* Nb₄O₅ (space group Cmmm): r2SCAN, harmonic, at constant volume r2SCAN harmonic phonon heat capacity at 298 K 176.4 J/(mol K)
* Hf₃Ni₂CuZn₃ (space group P6̄2m): r2SCAN meta-GGA E above hull 0.0 meV atom⁻¹, atomisation energy per atom 4.49 eV per atom, electronic density of states at the Fermi level N(EF) 0.63 per eV per atom, bare linear specific-heat coefficient γb 13.50 mJ/(mol K²), density 11.08 g/cm3, formation energy with SOC -0.411 eV per atom
* Zr₈Ta (space group I4/mmm): r2SCAN meta-GGA E above hull 124 meV atom⁻¹, atomisation energy per atom 5.82 eV per atom, electronic density of states at the Fermi level N(EF) 1.44 per eV per atom, bare linear specific-heat coefficient γb 30.60 mJ/(mol K²), density 7.40 g/cm3, formation energy with SOC 0.121 eV per atom
* Mg₆In₂Sn (space group P4₂/mnm): r2SCAN meta-GGA E above hull 80 meV atom⁻¹, atomisation energy per atom 2.13 eV per atom, electronic density of states at the Fermi level N(EF) 0.43 per eV per atom, bare linear specific-heat coefficient γb 9.18 mJ/(mol K²), density 4.00 g/cm3, formation energy with SOC -0.094 eV per atom
* Zr₆ON (space group P3̄1c): r2SCAN meta-GGA E above hull 0.0 meV atom⁻¹, atomisation energy per atom 6.50 eV per atom, electronic density of states at the Fermi level N(EF) 0.66 per eV per atom, bare linear specific-heat coefficient γb 12.40 mJ/(mol K²), density 6.61 g/cm3
* Al₂MoO₆ (space group P4₂/mnm): r2SCAN, harmonic upper-to-lower edge frequency ratio of the lowest phonon band gap (r2SCAN, 1 if no gap) 1, zero-point energy (r2SCAN) 82.9 meV atom⁻¹, lattice vibrational entropy (r2SCAN, T = 298 K) 120.6 J/(mol K)
* Sc₁₂MgFe₆ (space group Im3̄): r2SCAN meta-GGA E above hull 127 meV atom⁻¹, atomisation energy per atom 4.06 eV per atom, electronic density of states at the Fermi level N(EF) 0.99 per eV per atom, bare linear specific-heat coefficient γb 44.3 mJ/(mol K²), density 3.90 g/cm3
* Ba₂MgAl₇ (space group P4̄m2): r2SCAN meta-GGA E above hull 0.0 meV atom⁻¹, atomisation energy per atom 3.35 eV per atom, electronic density of states at the Fermi level N(EF) 0.23 per eV per atom, bare linear specific-heat coefficient γb 5.5 mJ/(mol K²), density 3.33 g/cm3